compound & symmetry & theory & result \\
\hline
GaHfPt$_4$Zn$_2$ & P4/mmm & r²SCAN & mean Bader basin volume (Hf) 11.6 Å³; mean Bader basin volume (Pt) 19.6 Å³; mean Bader basin volume (Zn) 10.9 Å³; mean Bader basin volume (Ga) 11.2 Å³ \\
La2PdAg & P21/m & r²SCAN & mean Bader basin volume (La) 24.9 Å³; mean Bader basin volume (Pd) 29.7 Å³; mean Bader basin volume (Ag) 29.2 Å³ \\
O$_4$SeTl & R-3 & r²SCAN & mean Bader basin volume (Tl) 22.7 Å³; mean Bader basin volume (Se) 8.5 Å³; mean Bader basin volume (O) 16.1 Å³ \\
MgPdCuAu & F-43m & r²SCAN & mean Bader basin volume (Mg) 5.2 Å³; mean Bader basin volume (Pd) 19.7 Å³; mean Bader basin volume (Cu) 12.2 Å³; mean Bader basin volume (Au) 22.8 Å³ \\
Ga$_3$Si$_2$Y$_2$ & C2/m & r²SCAN & mean Bader basin volume (Y) 15.7 Å³; mean Bader basin volume (Ga) 19.7 Å³; mean Bader basin volume (Si) 21.9 Å³ \\
CaYAsS & R3m & r²SCAN & mean Bader basin volume (Ca) 13.8 Å³; mean Bader basin volume (Y) 15.3 Å³; mean Bader basin volume (As) 35.8 Å³; mean Bader basin volume (S) 32.2 Å³ \\
AuGa$_3$Hf$_3$ & C2/m & r²SCAN & mean Bader basin volume (Hf) 15.9 Å³; mean Bader basin volume (Au) 23.1 Å³; mean Bader basin volume (Ga) 19.1 Å³ \\
Ca$_2$N$_2$Ru & C2/m & r²SCAN & mean Bader basin volume (Ca) 12.9 Å³; mean Bader basin volume (Ru) 23.4 Å³; mean Bader basin volume (N) 14.9 Å³ \\
C$_{21}$H$_{18}$Si & P-1 & r²SCAN+rVV10 & mean Bader basin volume (Si) 4.7 Å³; mean Bader basin volume (C) 12.3 Å³; mean Bader basin volume (H) 6.6 Å³ \\
IrLa$_6$S$_2$Se$_3$ & C2/m & r²SCAN+rVV10 & mean Bader basin volume (La) 22.7 Å³; mean Bader basin volume (Ir) 33.7 Å³; mean Bader basin volume (Se) 32.8 Å³; mean Bader basin volume (S) 28.5 Å³ \\
C26H8F2N4S4 & P-1 & r²SCAN+rVV10 & mean Bader basin volume (C) 9.6 Å³; mean Bader basin volume (H) 6.2 Å³; mean Bader basin volume (N) 22.3 Å³; mean Bader basin volume (S) 23.7 Å³; mean Bader basin volume (F) 13.9 Å³ \\
FeNi$_6$Sb & P4/mmm & r²SCAN & mean Bader basin volume (Fe) 10.2 Å³; mean Bader basin volume (Ni) 11.3 Å³; mean Bader basin volume (Sb) 16.2 Å³ \\
Au$_5$CaZn$_2$ & Immm & r²SCAN & mean Bader basin volume (Ca) 14.4 Å³; mean Bader basin volume (Au) 22.7 Å³; mean Bader basin volume (Zn) 13.2 Å³ \\
Cu$_6$GaZn$_8$ & R-3 & r²SCAN & mean Bader basin volume (Cu) 13.5 Å³; mean Bader basin volume (Zn) 14.6 Å³; mean Bader basin volume (Ga) 14.9 Å³ \\
Zr6FeCo & Amm2 & r²SCAN & mean Bader basin volume (Zr) 19.6 Å³; mean Bader basin volume (Fe) 21.3 Å³; mean Bader basin volume (Co) 21.2 Å³ \\
CH$_2$HgN$_5$ & P2$_1$/c & r²SCAN+rVV10 & mean Bader basin volume (Hg) 26.9 Å³; mean Bader basin volume (C) 4.7 Å³; mean Bader basin volume (N) 13.1 Å³; mean Bader basin volume (H) 3.3 Å³ \\
HfPtSi$_2$ & Cmcm & r²SCAN & mean Bader basin volume (Hf) 14.2 Å³; mean Bader basin volume (Pt) 25.0 Å³; mean Bader basin volume (Si) 12.7 Å³ \\
Nb2VFe3 & R-3m & r²SCAN & mean Bader basin volume (Nb) 15.5 Å³; mean Bader basin volume (V) 11.4 Å³; mean Bader basin volume (Fe) 13.6 Å³ \\
S$_3$Y$_2$ & R-3c & r²SCAN+rVV10 & mean Bader basin volume (Y) 14.7 Å³; mean Bader basin volume (S) 32.1 Å³ \\
CrFeNb$_2$ & Fm-3m & r²SCAN & mean Bader basin volume (Nb) 14.9 Å³; mean Bader basin volume (Cr) 13.6 Å³; mean Bader basin volume (Fe) 14.6 Å³ \\
CuLuSrTe$_3$ & Cmcm & r²SCAN+rVV10 & mean Bader basin volume (Sr) 20.3 Å³; mean Bader basin volume (Lu) 15.4 Å³; mean Bader basin volume (Cu) 15.8 Å³; mean Bader basin volume (Te) 40.0 Å³ \\
orthorhombic PdSi & - & r²SCAN & mean Bader basin volume (Pd) 16.8 Å³; mean Bader basin volume (Si) 12.7 Å³ \\
CuLaSi$_3$Y & Fmmm & r²SCAN & mean Bader basin volume (La) 21.7 Å³; mean Bader basin volume (Y) 16.5 Å³; mean Bader basin volume (Cu) 18.0 Å³; mean Bader basin volume (Si) 21.4 Å³ \\
Cl$_6$CuNaRh & C2/c & r²SCAN+U & mean Bader basin volume (Na) 9.6 Å³; mean Bader basin volume (Cu) 10.5 Å³; mean Bader basin volume (Rh) 13.2 Å³; mean Bader basin volume (Cl) 28.0 Å³ \\